DFT results

| Crystal | Space group | Functional | Result |
|---|---|---|---|
| CaCeO2Te | I4mm | HSE | theoretical Eg^dir 1.14 eV; theoretical Eg^SOC 0.78 eV; theoretical SOC-corrected minimum direct gap 0.78 eV |
| Fe2GaMoN | P4/mmm | r2SCAN + SOC | magnetic anisotropy constant K 1.69 MJ/m³; magnetic anisotropy energy (MAE) 0.31 meV per magnetic atom; magnetic anisotropy field HK 5.3 T; magnetic hardness parameter κ 1.83; BH_max limit 126 kJ/m³; spin-only saturation magnetization μ₀M_s 0.80 T |